## TiRuSb2O8 in Amm2, orthorhombic
v2-sregTM results
electronic DOS in a window of about ±0.4 eV centered on the Fermi energy: 0.418 states/eV per atom

## La4N3 in R-3m, rhombohedral
r2SCAN+rVV10 results
bulk resistivity times mean free path along the axis where the product is largest: 34.3 ×10⁻¹⁶ Ω m²
charge-current spin polarization Pj: -28 %

## Na4US5 in I4/m, tetragonal
r2SCAN results
bulk modulus B0: 32 GPa

## GeNb3S6 in P63/mcm, hexagonal, neutral sulfur vacancy (V_{S}), sulfur chemical potential at its upper limit
r2SCAN results
formation energy: 3.3 eV

## LiZn2BS4 in I-4, tetragonal
HSE06 results
volume per atom: 17 Å³ per atom

## Zr2Ni3In5 in Cmc21, orthorhombic
r2SCAN results
nearest-neighbour Ni–In distance: 2.53 Å
nearest-neighbour Zr–Ni distance: 2.69 Å

## Rb2MnCl5Br in I4mm
HSE06 results
theoretical band-gap energy: 1.7 eV

## CaTiF5 in P21/c
r2SCAN+U results
me*: 17.00 m₀

## cubic perovskite CsHgF3 in Pm-3m, cubic
r2SCAN results
theoretical minimum direct band gap: 3.44 eV
theoretical band gap including spin-orbit coupling: 1.11 eV

## ZrBr2Cl2 in P2/c
r2SCAN+rVV10 results
enthalpy of formation: -1.9 eV/atom

## ZnPb3S3Se in Amm2
r2SCAN results
volume per atom: 25 Å³ per atom

## Ba2LaRuO6 in P-1, triclinic
M05-2X results
theoretical band-gap energy: 5.8 eV

## CaMgGe in Pnma, orthorhombic
HSE06 results
theoretical minimum direct band gap: 0.39 eV
theoretical band gap including spin-orbit coupling: 0.27 eV
theoretical minimum direct band gap with spin-orbit coupling: 0.37 eV

## CaPdAl9 in P63/mmc, hexagonal
r2SCAN results
DOS at the Fermi level: 0.31 per eV per atom

## Mg2Ir12Si7 in P-6, hexagonal
r2SCAN results
ε″ (interband, 0.5 eV): 63
ε″ (interband, 0.75 eV): 38
ε″ (interband, 1 eV): 28
ε″ (interband, 1.25 eV): 29
ε″ (interband, 1.5 eV): 35
ε″ (interband, 2 eV): 20

## MgHf2O5 in Cmcm, orthorhombic
HSE06 results
theoretical band-gap energy: 6.5 eV